[DFT-HSE06] barium aluminum oxide (BaAl4O7) (space group Pmn21, no. 31), (100)-oriented surface, half a layer of BaO termination above Al, from the bulk band edges: E_vac − E_VBM = 6.83 eV
[HSE06+D3(BJ)] 1T-Gd2CCl2 (space group P-3m1): average electron effective mass = 0.38 m_e
[r2SCAN+rVV10] In16Ge15OsTe48 (space group P31m): bulk modulus B = 27 GPa
[DFT-r2SCAN] ErSi in contact with Si(100), with interfacial N: specific interface energy γi = 0.66 J/m^2